{"compound": "MgAg4Sn", "space_group": "#216", "method": "PET-OMat-S (machine-learned potential)", "lowest zone-centre optic mode frequency (negative when imaginary) [cm⁻¹]": -30.18}
{"compound": "cubic GaAs(110) covered by trigonal CdAs2O6(10-11)", "method": "r2SCAN+rVV10", "work of separation W_sep [J/m^2]": 0.685, "shortest distance across the interface [angstrom]": 1.74, "interface dipole [eV]": 1.37}
{"compound": "Y2MgZn2", "space_group": "Cmmm", "method": "r2SCAN", "elastic tensor component C11 [GPa]": 107, "elastic tensor component C12 [GPa]": 42.9, "elastic tensor component C13 [GPa]": 42.8, "elastic tensor component C22 [GPa]": 93.6, "elastic tensor component C23 [GPa]": 34.9, "elastic tensor component C33 [GPa]": 70.8}
{"compound": "MnVSbO6", "space_group": "#60", "method": "r2SCAN+U", "electron band mass [m_e]": 1.50}
{"compound": "Y2PtSi2", "space_group": "C2/m", "method": "r2SCAN", "MFA critical temperature Tc [K]": 196, "Weiss temperature θW [K]": 196, "width of the magnon spectrum [meV]": 290}
{"compound": "Y2Cu4GeSi3", "space_group": "#115", "method": "r2SCAN", "EFG Vzz (Y) [×10²¹ V/m²]": 3.43, "Y quadrupolar asymmetry parameter ηQ": 0.13, "EFG Vzz (Ge) [×10²¹ V/m²]": -11.4, "Ge quadrupolar asymmetry parameter ηQ": 0.00, "magnitude of the Ge quadrupole coupling constant [MHz]": 54.2, "highest zero-field quadrupole resonance frequency of the Ge nuclei [MHz]": 9.03}
{"compound": "Cu5Si2Se7", "space_group": "C2", "method": "r2SCAN", "g(EF) [per eV per atom]": 0.46}
{"compound": "MoSiSe2S2", "space_group": "P3m1", "method": "DD-RSH-CAM with spin-orbit coupling", "computed smallest vertical gap relative to the band gap Eg, both from DD-RSH-CAM [eV]": 0.83}
{"compound": "Pt9In2Bi", "space_group": "P4/mmm", "method": "r2SCAN", "number of electrons in occupied 5d states per Pt atom": 9.0, "EF-referenced center of mass of the occupied Pt 5d partial DOS [eV]": -3.20, "number of electrons in occupied 5s states per In atom": 1.2, "EF-referenced center of mass of the occupied In 5s partial DOS [eV]": -6.44, "number of electrons in occupied 5p states per In atom": 2.0, "EF-referenced center of mass of the occupied In 5p partial DOS [eV]": -4.86}
{"compound": "Sb4SiS8", "space_group": "#216", "method": "r2SCAN+rVV10", "shear elastic modulus [GPa]": 6, "modulus of elasticity [GPa]": 16}
{"compound": "LiAgZrF6", "space_group": "#163", "method": "r2SCAN", "ΔHf [eV/atom]": -3.19}
{"compound": "lanthanum sesquioxide", "space_group": "#167", "method": "r2SCAN", "ΔHf [eV/atom]": -3.63, "experiment": "La2O3 (A): formation enthalpy = -3.7137 eV/atom (298 K)"}
{"compound": "HP-bismuth sesquioxide", "system": "-0.8% isotropic strain within the (10-10) plane", "method": "r2SCAN", "static relative permittivity": 40.7, "experiment": "unstrained Bi2O3 (P21/c): static permittivity = 18.2 (298 K, at 2 MHz)"}
{"compound": "MgAg6Zn2", "space_group": "#15", "method": "r2SCAN", "ΔHf [eV/atom]": -0.04}
{"compound": "C11H13NO", "space_group": "#4", "method": "r2SCAN+rVV10", "electron band mass [m_e]": 2.10}
{"compound": "Y3Fe7Cu2", "space_group": "#166", "method": "r2SCAN", "EFG Vzz (Cu) [×10²¹ V/m²]": -5.44, "Cu quadrupolar asymmetry parameter ηQ": 0.00, "magnitude of the Cu quadrupole coupling constant [MHz]": 28.9, "highest zero-field quadrupole resonance frequency of the Cu nuclei [MHz]": 14.5}